r2SCAN predicts that Sm2RhCu (#11) has a width of the hyperbolic range of photon energy of 0.00 eV, a chroma C* of 2, a lightness L* of 78, a redness a* of 0.00, a yellowness b* of 2 and a least plasma energy over polarisations of 3.33 eV.